Within r2SCAN+rVV10 with HSE06 band edges, substitutional neodymium on the palladium site in PdSeO3 (C2/m) (in equilibrium with the host's decomposition products) (remark: further charges may be stable) is found to have a formation energy (EF = Eg/2) of 2.42 eV.

Within r2SCAN with HSE06 band edges, O vacancy in Sr2InNbO6 (P21/c) (site 4e at 0.26 0.73 0.46, in the growth that favours it most) is found to have a formation energy (EF = Eg/2) of 0.72 eV.

Within r2SCAN+rVV10 with HSE06 band edges, the point defect In_{Sn} in monoclinic SrSn2Cl6·5H2O (C2/c, #15) (host decomposition products as atomic reservoirs) is found to have a formation energy (EF = Eg/2) of 0.83 eV.

The point defect v_{O} in 2H-CuO2Sc (P6_3/mmc, #194) (at the chemical potential limit most favorable to the defect) was studied in r2SCAN with HSE06 band edges (remark: further charges may be stable), where its formation energy (EF = Eg/2) equals 4.04 eV.